Simulation summary

According to PBEsol, Sr4Ir2Pt2CN3 in Fmmm, No. 69 has a unit cell volume (48 atoms) of 886.8 Å³.